DFT results

ZnInAlO4 (Cmcm), F on O's site, site 8f at 0 0.24 0.52, in the growth that favours it most by r²SCAN with HSE06 band edges => formation energy at the VBM for charge state +1 -2.25 eV, formation energy at the VBM for charge state 0 1.05 eV
LiNbO3-type ZnSnO3 (R3c), Cl on O's site, in the growth that favours it most by r²SCAN with HSE06 band edges (remark: further charges may be stable) => formation energy at the VBM for charge state 0 2.51 eV
Si2(CN2)N2 (Aea2), Ti on C's site, in equilibrium with the phases into which the crystal would decompose by r²SCAN with HSE06 band edges => formation energy at the VBM for charge state +2 2.25 eV, formation energy at the VBM for charge state +1 2.26 eV, formation energy at the VBM for charge state 0 3.89 eV, formation energy at the VBM for charge state -1 8.15 eV, formation energy at the VBM for charge state -2 12.53 eV, formation energy at the VBM for charge state -3 17.79 eV
Zr3O3N2 (Cmcm, no. 63), nickel at the zirconium position (Ni_Zr), 4c position, (x, y, z) = (0, 0.19, 0.25), growth chemical potentials minimizing the defect's E_form by r²SCAN with HSE06 band edges => formation energy at the VBM for charge state +2 5.90 eV, formation energy at the VBM for charge state +1 5.72 eV, formation energy at the VBM for charge state 0 6.32 eV, formation energy at the VBM for charge state -1 7.20 eV, formation energy at the VBM for charge state -2 8.84 eV, formation energy at the VBM for charge state -3 12.68 eV
brownmillerite-type Ca2Al2O5, aluminum self-interstitial (Al_i), growth conditions giving the lowest defect formation energy by r²SCAN with HSE06 band edges (remark: further charges may be stable) => formation energy at the VBM for charge state +3 -5.98 eV, formation energy at the VBM for charge state +1 1.65 eV
Cu2ZnSiTeS3 (Cm, no. 8), lithium at the zinc position (Li_Zn), growth conditions giving the lowest defect formation energy by r²SCAN with HSE06 band edges => formation energy at the VBM for charge state 0 0.61 eV, formation energy at the VBM for charge state -1 0.72 eV
CsRb2CdH5 (I4/mcm, no. 140), hydrogen self-interstitial (H_i), in equilibrium with the host's decomposition products by r²SCAN with HSE06 band edges => formation energy at the VBM for charge state +1 -1.18 eV, formation energy at the VBM for charge state 0 1.70 eV, formation energy at the VBM for charge state -1 3.96 eV
SrHg2O2Cl2 (P21/c, no. 14), oxygen-site vacancy (V_O), 4e (0.15, 0.68, 0.73), μi from equilibrium with the host's decomposition phases by r²SCAN with HSE06 band edges (remark: further charges may be stable) => formation energy at the VBM for charge state +2 -1.95 eV, formation energy at the VBM for charge state +1 -0.16 eV, formation energy at the VBM for charge state 0 0.70 eV
ordered MoSe0.5S1.5 (P3m1, no. 156), nitrogen at the sulfur position (N_S), Wyckoff 1b, x = 1/3, y = 2/3, z = 0.88, at the chemical potential limit most favourable to the defect by r²SCAN+rVV10 with HSE06 band edges => formation energy at the VBM for charge state 0 1.66 eV, formation energy at the VBM for charge state -1 1.82 eV
Ca3Al2N4 (C2/c), Mn on Al's site, in the growth that favours it most by r²SCAN with HSE06 band edges => formation energy at the VBM for charge state +4 -1.58 eV, formation energy at the VBM for charge state +3 -1.98 eV, formation energy at the VBM for charge state +2 -1.90 eV, formation energy at the VBM for charge state -1 3.17 eV, formation energy at the VBM for charge state -2 7.27 eV
Ge2S3 (Pnma, no. 62), sulfur-site vacancy (V_S), 4c position, (x, y, z) = (0.27, 0.25, 0.71), growth chemical potentials minimizing the defect's E_form by r²SCAN+rVV10 with HSE06 band edges (remark: further charges may be stable) => formation energy at the VBM for charge state +2 0.83 eV, formation energy at the VBM for charge state 0 0.97 eV
Sr4Ta2O9 (P63/m), La on Sr's site, site 2b at 0 0 0, in the growth that favours it most by r²SCAN with HSE06 band edges (remark: further charges may be stable) => formation energy at the VBM for charge state +1 -4.14 eV, formation energy at the VBM for charge state 0 0.64 eV